DFT results

We ran HSE06 with independent particles on cubic Rb₂NaCrCl₆ (#225) and found that its Vd (HSE06 bands) is 28.4, its HSE06 high-frequency dielectric constant in the independent-particle approximation is 2.89 and its absorption coefficient α at λ = 193 nm from the HSE06 band structure is 57.49 per μm.